Formula; Space group; Theory; Mean-field transition temperature TMF without 4f moments [K]; Weiss constant θ without 4f-electron moments [K]; Bandwidth of spin-wave excitations [meV]; Largest spin-wave velocity [km s⁻¹]; Lowest magnon velocity [km s⁻¹]
Ho2CuS2O14Te2; P-1, no. 2; r²SCAN+U; 6.7; -6.6; 3.5; 2.7; 0.10